Calculated properties

Q: What does r2SCAN give for CaGeN2 (I-42d)?
A: The calculated minimum direct energy gap is 3.35 eV.

Q: What does r2SCAN give for thallium metavanadate (TlVO3) (Pnma)?
A: The formation energy per atom is -2.09 eV/atom.

Task: estimate the PBEsol, at 300 K with vibrations result for CaSeO2 (P1).
Answer: PBEsol volume at 300 K including vibrational effects 16.48 A^3/atom

Q: What does r2SCAN+rVV10 give for tungsten oxytribromide (WOBr3) (P42/mnm)?
A: The mean atomic volume is 24.6 A^3/atom.

Task: estimate the VASP (PBEsol) result for Si, doped with 10^19.84 cm⁻³ Ga, grown at 880 °C.
Answer: log₁₀ of the hole density in cm⁻³ 19.84, solid solubility as log10(atoms/cm³) 19.84 and dopant supersaturation 0.00118 eV

Task: estimate the r2SCAN result for cobalt fluoride (Co5F14) (C2).
Answer: mean atomic volume 13.8 A^3/atom

Q: What does LDA (VWN) give for FeNbS2Se2 (P-6m2)?
A: The calculated band gap Eg is 0.00 eV.

Q: What does r2SCAN give for AlS4 (I41/amd)?
A: The total magnetic moment per atom is 0.00 μB/atom.

Task: estimate the PBEsol result for antifluorite diberyllium boride.
Answer: intrinsic resistivity at 300 K 4.8 μΩ·cm

Task: estimate the PBE+D3(BJ) result for gray arsenic (R-3m) (uniaxial strain ε = +1.2% along [1-100]).
Answer: wavenumber of the lowest-lying optical phonon at the Brillouin zone centre (negative if imaginary) 152.4 1/cm

Q: What does r2SCAN+rVV10 give for BaGa2Ge2O8 (P21/c)?
A: The formation energy per atom is -2.25 eV/atom.

Task: estimate the PBEsol, harmonic result for CsCu2SCl (R-3m) (element: Cu).
Answer: PBEsol frequency of the lowest zone-center optical mode (imaginary shown as negative) 31 1/cm, PBEsol maximum zone-center phonon frequency without the nonanalytic term 440 1/cm, min ωph(q) over cell-doubling q (PBEsol, < 0 if imaginary) 4 1/cm, most negative phonon frequency (PBEsol, 0 if no imaginary modes) 0 1/cm, ω_max (PBEsol phonons) 441 1/cm and PBEsol mean phonon frequency ⟨ω⟩ 148 1/cm